Calculated properties

* K₂LiYI₆ (space group No. 146): r²SCAN conventional cell volume (hexagonal axes, Z = 3) 1237 Å³
* ScBiSb₂Te₆ (space group No. 160): SCAN+rVV10 conventional cell volume (hexagonal axes, 30 atoms) 970.2 Å³
* Rb₂HfClBr₅ (space group No. 107): r²SCAN+D3(BJ) conventional cell volume 584.5 Å³, number of formula units Z 2
* TaWMo2P4 (space group P3m1): PET-OMat-S (machine-learned potential) conventional cell volume 118.9 Å³, number of formula units Z 1
* V4MoWNi2 (space group Cmmm): r²SCAN+rVV10 conventional cell volume (16 atoms) 209.0 Å³, volume per atom 13.06 Å³
* Mg₃CuAl₃Ge₂ (space group No. 189): GGA-PBEsol conventional cell volume (Z = 1) 155.2 Å³, volume per atom 17.24 Å³
* InB₃Sb₂As₂ (space group No. 38): r²SCAN conventional cell volume (Z = 2) 311.8 Å³
* AlOF (space group No. 62): HSE conventional cell volume (36 atoms) 374.4 Å³